First-principles data

r²SCAN predicts that cubic ScTaCo4 (F-43m, #216) has an energy above hull of 70 meV/atom, a cohesive energy of 5.29 eV/atom, a states at Fermi level of 0.60 per eV per atom, an unenhanced Sommerfeld coefficient of 8.46 mJ/(mol K²), a density of 9.75 g/cm³ and a formation energy with spin-orbit coupling of -0.139 eV/atom.
PBEsol+DMFT gives tetragonal Cu3FeS4 (I-42m, #121) an electronic heat capacity coefficient γ of 32.208 mJ/(mol K²).
r2SCAN, harmonic predicts that cubic Zn2Co3IrS8 (P-43m, #215) has a ratio of the lowest phonon gap's upper edge to its lower (1 if there is no gap) by r2SCAN of 1.02, a zero-point energy by r2SCAN of 49.7 meV per atom and a vibrational entropy at 298 K by r2SCAN of 319 J/(mol K).
PBEsol+DMFT gives Ni2SnSb (P-6m2) (+1.2% biaxial strain in the (0001) plane) an electronic heat capacity coefficient γ of 6.048 mJ/(mol K²).
r2SCAN+rVV10 predicts that amorphous La53Zr40Te7 oxide (remark: a learned potential made the glass) has a vibrational entropy at 300 K of 2.80 k_B per atom and a zero-point energy of 57.4 meV/atom.
r²SCAN gives BaCl2·H2O (Pnma) an isochoric heat capacity (50 K) of 40.2 J/(mol K), an isochoric heat capacity (100 K) of 75.6 J/(mol K), an isochoric heat capacity (200 K) of 102.6 J/(mol K), an isochoric heat capacity (298 K) of 112.8 J/(mol K), an isochoric heat capacity (600 K) of 124.2 J/(mol K) and an isochoric heat capacity (1000 K) of 131.4 J/(mol K). When it is measured, the heat capacity is 117.2 J/(mol K) for BaCl2(H2O) (powder, 273 to 293 K).
PBEsol+DMFT gives KRuO3 (P21/m) an electronic heat capacity coefficient γ of 15.330 mJ/(mol K²).
r²SCAN gives tetragonal PdIn2Sn2 (I4_1/amd, #141) an energy above hull of 166 meV/atom, a cohesive energy of 3.21 eV/atom, a states at Fermi level of 0.45 per eV per atom, an unenhanced Sommerfeld coefficient of 5.25 mJ/(mol K²), a density of 7.74 g/cm³ and a formation energy with spin-orbit coupling of -0.126 eV/atom.
r²SCAN gives orthorhombic Zr3PdC (Cmcm, #63) an energy above hull of 0.0 meV/atom, a cohesive energy of 6.49 eV/atom, a states at Fermi level of 0.54 per eV per atom, an unenhanced Sommerfeld coefficient of 6.30 mJ/(mol K²) and a density of 7.35 g/cm³.
r²SCAN predicts that Bi5Fe2O12 (C2/m) has an energy above hull of 43 meV/atom, a cohesive energy of 4.15 eV/atom, a states at Fermi level of 0.20 per eV per atom, an unenhanced Sommerfeld coefficient of 9.1 mJ/(mol K²), a density of 8.61 g/cm³ and a formation energy with spin-orbit coupling of -1.138 eV/atom.
r²SCAN gives Pd9Pt2Bi (P4/mmm) an energy above hull of 26 meV/atom, a cohesive energy of 4.30 eV/atom, a states at Fermi level of 1.00 per eV per atom, an unenhanced Sommerfeld coefficient of 28.4 mJ/(mol K²), a density of 13.72 g/cm³ and a formation energy with spin-orbit coupling of -0.073 eV/atom.
PBEsol+DMFT gives Y2Pd2PBiO2 (P4mm) an electronic heat capacity coefficient γ of 16.472 mJ/(mol K²).
r²SCAN gives rhombohedral Hf3Ru4Sb (R-3m, #166) an energy above hull of 37 meV/atom, a cohesive energy of 6.54 eV/atom, a states at Fermi level of 0.48 per eV per atom, an unenhanced Sommerfeld coefficient of 8.96 mJ/(mol K²), a density of 13.14 g/cm³ and a formation energy with spin-orbit coupling of -0.693 eV/atom.
r2SCAN, harmonic, at constant volume predicts that NaGaGe2O6 clinopyroxene has a harmonic heat capacity at 298 K by r2SCAN of 184 J/(mol K).
r²SCAN predicts that rhombohedral Mg12In6Ga (R-3, #148) has an energy above hull of 94 meV/atom, a cohesive energy of 2.03 eV/atom, a states at Fermi level of 0.41 per eV per atom, an unenhanced Sommerfeld coefficient of 18.4 mJ/(mol K²) and a density of 4.00 g/cm³.
r²SCAN gives orthorhombic Y3VB7 (Cmcm, #63) an energy above hull of 5 meV/atom, a cohesive energy of 6.16 eV/atom, a states at Fermi level of 0.27 per eV per atom, an unenhanced Sommerfeld coefficient of 7.0 mJ/(mol K²) and a density of 5.06 g/cm³.